Calculated properties

SevenNet-0 (machine-learned potential) predicts that a neutral Ge vacancy (site 1 of 7) in SnGe (No. 160) (Sn-rich limit, 42-atom supercell) has an E_form of 1.04 eV. DFT-r2SCAN predicts that an As antisite on the Ga site complexed with an As antisite on the Ga site in zinc-blende GaAs (No. 216) (remark: the host may rearrange around As_Ga–As_Ga(0); at or just beyond a band edge in HSE06) has a (0/-2) defect level above the top of the valence band of 1.19 eV.